First-principles data

## Zr6RhSn2 (P-62m)
r2SCAN meta-GGA results
unit cell volume: 197.3 Å³
number of atoms in the cell: 9

## trigonal RbKPtC2 (P3m1)
rSCAN results
cell volume (Z = 1): 124.5 Å³

## orthorhombic MnCoPd3Pt3 (Pmm2)
DFT (PBE) results
unit cell volume: 118.6 Å³
number of atoms in the cell: 8
volume per atom: 14.82 Å³

## cubic Gd3La5Ir2Pb2 (F-43m)
PBE+U results
cell volume: 2919 Å³
number of formula units Z: 8
volume per atom: 30.41 Å³

## monoclinic CoIrPt2Cu2 (C2/m)
DFT (PBEsol) results
cell volume (Z = 2): 158.0 Å³

## orthorhombic MoPAs (Cmc21)
HSE06 hybrid DFT results
volume of the conventional unit cell (12 atoms): 185.6 Å³

## orthorhombic CuGaO2 (Pna21)
r2SCAN meta-GGA results
unit-cell volume: 189.1 Å³
number of formula units Z: 4
volume per atom: 11.82 Å³

## triclinic K2Li3TlO4 (P-1)
r2SCAN meta-GGA results
volume of the unit cell: 274.6 Å³
number of formula units Z: 2
volume per atom: 13.73 Å³

## w-InN
DFT (PBE) results
cell volume (Z = 2): 64.37 Å³
volume per atom: 16.09 Å³

## orthorhombic Sc2TiPt3 (Immm)
r2SCAN meta-GGA results
unit cell volume: 210.6 Å³
number of atoms in the cell: 12

## YNiGe2 (Amm2)
HSE06 hybrid DFT results
unit cell volume: 161.8 Å³
number of atoms in the cell: 8

## monoclinic W2Pt2S3Se5 (Pm)
rev-vdW-DF2 results
unit cell volume: 243.3 Å³
number of formula units Z: 1

## trigonal PS (P-3m1)
rVV10 results
unit cell volume: 230.2 Å³
number of atoms in the cell: 12

## cubic BiRhSe (P213)
r2SCAN+rVV10 results
conventional cell volume (Z = 4): 251.5 Å³
volume per atom: 20.96 Å³

## Tb5SnTe4 (I4/m)
r2SCAN+rVV10 results
volume of the conventional unit cell: 584.4 Å³
number of formula units Z: 2

## zinc-blende ZnSe (F-43m)
AFQMC results
volume of the unit cell (Z = 4): 181.4 Å³
volume per atom: 22.67 Å³

## tetragonal RbAg2VO4 (I-42m)
r2SCAN meta-GGA results
cell volume: 253.1 Å³
number of formula units Z: 2

## orthorhombic Ce4Pt3AuIn2 (Amm2)
PET-OMat-S (machine-learned potential) results
unit cell volume: 474.7 Å³
number of formula units Z: 2
volume per atom: 23.74 Å³

## monoclinic V3Co2 (C2/c)
MACE-MPA-0 (machine-learned potential) results
unit-cell volume (Z = 4): 241.4 Å³

## trigonal TaNb2Si3C6 (P3m1)
DFT (PBEsol) results
unit cell volume (Z = 1): 145.1 Å³
volume per atom: 12.10 Å³

## K2ZnGeCl6 (R3)
PET-OMat-S (machine-learned potential) results
unit cell volume (hexagonal axes, 30 atoms): 1034 Å³
volume per atom: 34.47 Å³

## monoclinic Rb2CN2 (C2/m)
r2SCAN meta-GGA results
unit-cell volume (10 atoms): 206.5 Å³

## hexagonal Hf6NiBi2 (P-62m)
r2SCAN meta-GGA results
unit cell volume (9 atoms): 191.9 Å³

## monoclinic RbEu2F8 (C2/m)
r2SCAN meta-GGA results
unit cell volume (Z = 2): 330.0 Å³